First-principles data

According to r2SCAN+rVV10, Ag3NbTe4 in P-43m, #215 has a magnetic moment per formula unit of 0.00 μB.

At the MGGAC level, Pt3CuNi4 in Pmm2 (remark: another spin order may be lower) shows a magnetic moment per formula unit of 4.24 μB.

According to r2SCAN+rVV10, KLaHf2S6 in Pmc21, #26 has a magnetic moment per formula unit of 0.00 μB.

At the HSEsol level, CsLu3O4F2 in P-3m1, #164 shows a magnetic moment per formula unit of 0.00 μB.

At the r²SCAN level, Ba2UMnO6 in Fm-3m, #225 shows a magnetic moment per formula unit of 5.0 μB.

According to PBE, TiCo2Al in P4/mmm, #123 (remark: another spin order may be lower) has a magnetic moment per formula unit of 0.86 μB.

At the r²SCAN level, ZrVO3(PO4) in P-1, #2 shows a magnetic moment per formula unit of 0.00 μB.

At the r2SCAN+U+rVV10 level, TlTiSnCl6 in C2/c shows a magnetic moment per formula unit of 1.00 μB.

According to r²SCAN, Na4CO4 in P-1, #2 has a magnetic moment per formula unit of 0.00 μB.

At the r²SCAN level, Lu3MgZrN5 in P3m1, #156 shows a magnetic moment per formula unit of 0.00 μB.

According to MS1, TaRuFe2 in P4/mmm, #123 (remark: another spin order may be lower) has a magnetic moment per formula unit of 2.68 μB.

At the r²SCAN level, SrBaDySbO6 in F-43m, #216 (remark: other calculations of this phase find no net moment) shows a magnetic moment per formula unit of 5.0 μB.

At the r²SCAN level, Sb2V2P3Cl3 in Pmm2, #25 (remark: another spin order may be lower) shows a magnetic moment per formula unit of 4.49 μB.

At the r2SCAN+rVV10 level, SrYPd2 in P4/mmm, #123 shows a magnetic moment per formula unit of 0.00 μB.

According to r²SCAN, Lu2Pt in Pnma, #62 has a magnetic moment per formula unit of 0.00 μB.

According to HSE06, KBa15NpW7O40 in Cm has a magnetic moment per formula unit of 0.00 μB.

At the PBEsol level, Al3CoN in R3m, #160 (remark: another spin order may be lower) shows a magnetic moment per formula unit of 0.54 μB.

At the r²SCAN level, MgSc2ZrO6 in R3 shows a magnetic moment per formula unit of 0.00 μB.

According to r²SCAN, Na2Co4Zn2O7 in P42nm has a magnetic moment per formula unit of 0.00 μB.

According to PBE+U, Ca2FeB2O6 in P21/c has a magnetic moment per formula unit of 0.00 μB.

At the r2SCAN+rVV10 level, Li2MnCl4 in C2/m, #12 shows a magnetic moment per formula unit of 0.00 μB.

At the r2SCAN+U level, NaBaVO4 in P3m1 shows a magnetic moment per formula unit of 0.00 μB.

According to PBEsol+SOC, FeZn2Ag in P4/mmm (remark: other calculations of this phase find no net moment) has a magnetic moment per formula unit of 1.96 μB.

At the r²SCAN level, Zn2V3FeO8 in C2/m, #12 (remark: another spin order may be lower) shows a magnetic moment per formula unit of 3.00 μB.